## In₄Mg₁₅Ca in P4/mmm, no. 123
DFT-r2SCAN results
E_hull: 47 meV/atom
crystal binding energy relative to isolated atoms: 1.95 eV atom⁻¹
density of states at the Fermi level: 0.45 per eV per atom
unenhanced Sommerfeld coefficient γ: 21.0 mJ/(mol K²)
mass per unit volume: 3.10 g/cm3

## NbHfY₂N₄ in P2/m, no. 10
DFT-r2SCAN results
E_hull: 56 meV/atom
crystal binding energy relative to isolated atoms: 6.79 eV atom⁻¹
density of states at the Fermi level: 0.32 per eV per atom
unenhanced Sommerfeld coefficient γ: 6.00 mJ/(mol K²)
mass per unit volume: 8.34 g/cm3
formation energy with SOC: -1.762 eV atom⁻¹

## Sr2Mg4Au3Zn in P-4m2
DFT-r2SCAN results
E_hull: 67 meV/atom
crystal binding energy relative to isolated atoms: 2.72 eV atom⁻¹
density of states at the Fermi level: 0.49 per eV per atom
unenhanced Sommerfeld coefficient γ: 11.6 mJ/(mol K²)
mass per unit volume: 6.45 g/cm3
formation energy with SOC: -0.512 eV atom⁻¹

## Zn₃AgCa in I4mm, no. 107
DFT-r2SCAN results
E_hull: 55 meV/atom
crystal binding energy relative to isolated atoms: 2.08 eV atom⁻¹
density of states at the Fermi level: 0.49 per eV per atom
unenhanced Sommerfeld coefficient γ: 5.75 mJ/(mol K²)
mass per unit volume: 5.88 g/cm3

## Ga₄Ru₄Y₃ in I4̄3m, no. 217
DFT-r2SCAN results
E_hull: 73 meV/atom
crystal binding energy relative to isolated atoms: 4.94 eV atom⁻¹
density of states at the Fermi level: 0.68 per eV per atom
unenhanced Sommerfeld coefficient γ: 17.6 mJ/(mol K²)
mass per unit volume: 7.35 g/cm3

## Al₃Rh₂FeZr₂Hf in Amm2, no. 38
DFT-r2SCAN results
E_hull: 66 meV/atom
crystal binding energy relative to isolated atoms: 5.60 eV atom⁻¹
density of states at the Fermi level: 0.50 per eV per atom
unenhanced Sommerfeld coefficient γ: 10.71 mJ/(mol K²)
mass per unit volume: 7.76 g/cm3
formation energy with SOC: -0.701 eV atom⁻¹

## Mo₂As₃P in Cm, no. 8
DFT-r2SCAN results
E_hull: 39 meV/atom
crystal binding energy relative to isolated atoms: 4.21 eV atom⁻¹
density of states at the Fermi level: 0.26 per eV per atom
unenhanced Sommerfeld coefficient γ: 3.66 mJ/(mol K²)
mass per unit volume: 7.59 g/cm3

## Al₂Au₂Sm in P4/nmm, no. 129
DFT-r2SCAN results
remark: 4f levels left out
E_hull: 0.0 meV/atom
density of states at the Fermi level: 0.43 per eV per atom
unenhanced Sommerfeld coefficient γ: 5.05 mJ/(mol K²)
mass per unit volume: 10.02 g/cm3
formation energy with SOC: -0.818 eV atom⁻¹

## Ca8Zn2In in Imm2
DFT-r2SCAN results
E_hull: 31 meV/atom
crystal binding energy relative to isolated atoms: 2.20 eV atom⁻¹
density of states at the Fermi level: 0.63 per eV per atom
unenhanced Sommerfeld coefficient γ: 16.3 mJ/(mol K²)
mass per unit volume: 2.64 g/cm3

## PdNi₄Sc₅ in P4/mmm, no. 123
DFT-r2SCAN results
E_hull: 2 meV/atom
crystal binding energy relative to isolated atoms: 4.84 eV atom⁻¹
density of states at the Fermi level: 0.64 per eV per atom
unenhanced Sommerfeld coefficient γ: 15.1 mJ/(mol K²)
mass per unit volume: 5.86 g/cm3

## HfNbAl6 in P4/mmm
DFT-r2SCAN results
E_hull: 13 meV/atom
crystal binding energy relative to isolated atoms: 4.74 eV atom⁻¹
density of states at the Fermi level: 0.22 per eV per atom
unenhanced Sommerfeld coefficient γ: 4.08 mJ/(mol K²)
mass per unit volume: 5.49 g/cm3
formation energy with SOC: -0.447 eV atom⁻¹

## Ga₃Ag₂Ca in P6/mmm, no. 191
DFT-r2SCAN results
E_hull: 63 meV/atom
crystal binding energy relative to isolated atoms: 3.00 eV atom⁻¹
density of states at the Fermi level: 0.27 per eV per atom
unenhanced Sommerfeld coefficient γ: 3.78 mJ/(mol K²)
mass per unit volume: 6.72 g/cm3

## Al₄ZnRh in I4₁/amd, no. 141
DFT-r2SCAN results
E_hull: 65 meV/atom
crystal binding energy relative to isolated atoms: 3.95 eV atom⁻¹
density of states at the Fermi level: 0.37 per eV per atom
unenhanced Sommerfeld coefficient γ: 5.16 mJ/(mol K²)
mass per unit volume: 4.51 g/cm3

## Pd₃Nb₄Se₁₂ in C2/m, no. 12
r2SCAN+rVV10 results
E_hull: 38 meV/atom
crystal binding energy relative to isolated atoms: 4.60 eV atom⁻¹
density of states at the Fermi level: 0.33 per eV per atom
unenhanced Sommerfeld coefficient γ: 14.8 mJ/(mol K²)
mass per unit volume: 6.48 g/cm3

## Ga₂Ba₃Si₃ in Cmcm, no. 63
DFT-r2SCAN results
E_hull: 102 meV/atom
crystal binding energy relative to isolated atoms: 3.67 eV atom⁻¹
density of states at the Fermi level: 0.27 per eV per atom
unenhanced Sommerfeld coefficient γ: 5.12 mJ/(mol K²)
mass per unit volume: 4.76 g/cm3

## Fe₄TaZr₅ in P4/mmm, no. 123
DFT-r2SCAN results
E_hull: 136 meV/atom
crystal binding energy relative to isolated atoms: 5.49 eV atom⁻¹
density of states at the Fermi level: 0.68 per eV per atom
unenhanced Sommerfeld coefficient γ: 15.9 mJ/(mol K²)
mass per unit volume: 8.37 g/cm3
formation energy with SOC: 0.013 eV atom⁻¹